{"compound": "Co4B3", "space_group": "C2/c, #15", "method": "MACE-MPA-0 (machine-learned potential)", "volume of the unit cell (28 atoms) [Å³]": 231.9}
{"compound": "MgSrH4", "space_group": "Cmc2_1, #36", "method": "DFT-r2SCAN", "cell volume [Å³]": 297.4, "number of formula units Z": 4, "volume per atom [Å³]": 12.39}
{"compound": "HfSiC2", "space_group": "P3m1", "method": "DFT-PBE", "unit cell volume [Å³]": 212.3, "number of formula units Z": 4, "volume per atom [Å³]": 13.27}
{"compound": "IrSr2Ge", "space_group": "R3m, #160", "method": "TM", "volume of the conventional unit cell (hexagonal axes, 12 atoms) [Å³]": 385.0}
{"compound": "RbKZrF6", "space_group": "P312", "method": "DFT-PBEsol", "volume of the conventional unit cell (9 atoms) [Å³]": 189.2}
{"compound": "ordered Mg0.75Zn0.25Te", "space_group": "P-43m, #215", "method": "DFT (LDA)", "unit cell volume [Å³]": 248.9, "number of atoms in the cell": 8}
{"compound": "LiO8", "space_group": "F222, #22", "method": "rVV10", "unit cell volume (Z = 4) [Å³]": 364.6}
{"compound": "LaRhNiP2", "space_group": "I-4m2", "method": "DFT (LDA)", "volume of the unit cell [Å³]": 154.6, "number of atoms in the cell": 10}